DFT (r2SCAN) predicts that La3Ir4Sn4 (space group I-43m) has a unit-cell volume (Z = 2) of 525.8 Å³ and a volume per atom of 23.90 Å³. DFT (LDA) gives TiAl3-type Pd₃In (space group I4/mmm) a unit-cell volume of 122.1 Å³ and a number of atoms in the cell of 8. DFT (LDA) predicts that Hg₆S₄SeTe (space group P3m1) has a unit-cell volume (Z = 1) of 321.0 Å³. hybrid DFT (HSE06) gives Rb₂KNaPt₂C₄ (space group Cm) a unit-cell volume (20 atoms) of 490.0 Å³. r2SCAN+rVV10 predicts that SrMo₆Te₆ (strontium molybdenum telluride) (space group P6̄) has a unit-cell volume (Z = 1) of 340.9 Å³. DFT (r2SCAN) predicts that KHg₂ intermetallic (space group Fmmm) has a unit-cell volume (Z = 16) of 1526 Å³ and a volume per atom of 31.80 Å³. DFT (r2SCAN) predicts that TaNiRuPd (space group Pmmm) has a unit-cell volume of 55.76 Å³ and a number of atoms in the cell of 4. DFT (r2SCAN) gives Y₄MgGa₁₂ intermetallic (space group Im3̄m) a unit-cell volume of 659.9 Å³ and a number of formula units Z of 2. PET-MAD-S 1.6 (machine-learned potential) predicts that ScPt₃Al₂ intermetallic (space group P4/mmm) has a unit-cell volume of 92.72 Å³, a number of formula units Z of 1 and a volume per atom of 15.45 Å³. r2SCAN+rVV10 predicts that Sr₂Pd₃PtBi₄ intermetallic (space group P4̄m2) has a unit-cell volume (10 atoms) of 251.9 Å³ and a volume per atom of 25.19 Å³. DFT-PBEsol predicts that CsRbGaInO₄ (space group P2/m) has a unit-cell volume of 119.7 Å³ and a number of atoms in the cell of 8. DFT-PBEsol gives AgLa₂Y intermetallic (space group P4/mmm) a unit-cell volume (4 atoms) of 115.1 Å³.